formula & space group & method & unit cell volume [Å³] & number of formula units Z \\
\hline
Sr2Ca3SF8 & P-3m1 & DFT-r2SCAN & 222.6 & 1 \\